Crystal & Theory & Remark & Next-level splitting [meV] \\
\hline
GaAs doped with mercury to 2×10¹⁶ cm⁻³ and strained by +0.6% & VASP (PBEsol) & the next with an even envelope & 18.8 \\